Calculated properties

compound	space group	case	method	result
WO2	P63/mmc	temperature: 300	r2SCAN+U+rVV10	share of the heat-carrying phonons' scattering that is by four-phonon collisions at 300 K by the Boltzmann equation in r2SCAN+U 2 %; free path beyond which half of the heat is carried at 300 K by the Boltzmann equation in r2SCAN+U 261.5 nm
V8H3	I-4m2	-	r2SCAN meta-GGA	density 5.97 g/cm³; energy above competing phases 26 meV/atom; cohesive energy 4.16 eV/atom; states at Fermi level 0.89 per eV per atom